Na6ZnF12 in #148 / r2SCAN / volume of the unit cell (hexagonal axes, Z = 3) 747.8 Å³
Al2InGaAsSb3 in #38 / PET-MAD-S 1.6 (machine-learned potential) / unit cell volume (16 atoms) 464.6 Å³ / volume per atom 29.04 Å³
Al2PAs in #160 / GFN1-xTB (tight binding) / cell volume (hexagonal axes) 257.3 Å³ / number of formula units Z 3
Sn2Cd3Se2Te3 in #160 / PBEsol / conventional cell volume (hexagonal axes) 796.6 Å³ / number of atoms in the cell 30
Nb2VMo in #123 / HSE12s / cell volume V 63.66 Å³ / number of atoms in the cell 4
Heusler Co2FeGe in Fm-3m / PBE / volume of the unit cell (16 atoms) 189.0 Å³
NbCo2Al in #123 / PW91 / volume of the conventional unit cell (Z = 1) 52.89 Å³
PbCdS2 in #156 / r2SCAN / unit cell volume (Z = 1) 119.8 Å³
lead(II) oxide in #62 / r2SCAN+rVV10 / cell volume (8 atoms) 150.2 Å³
ordered Ge0.25Si0.75 in #160 / LDA / cell volume V (hexagonal axes) 242.5 Å³ / number of atoms in the cell 12
La2MgCu2 in #65 / r2SCAN / volume of the unit cell (Z = 2) 249.4 Å³
Zn4MnSe4Te in #82 / LDA / unit cell volume 456.7 Å³ / number of atoms in the cell 20 / volume per atom 22.83 Å³
CaBaHf2O6 in #38 / SevenNet-l3i5 (machine-learned potential) / unit cell volume 286.7 Å³ / number of formula units Z 2
KLaTi2O6 in #123 / r2SCAN / unit cell volume (Z = 1) 119.2 Å³
antifluorite dirhodium phosphide / vdW-DF-cx / unit cell volume 168.1 Å³ / number of atoms in the cell 12
PtGaGe in #216 / r2SCAN / cell volume 212.3 Å³ / number of formula units Z 4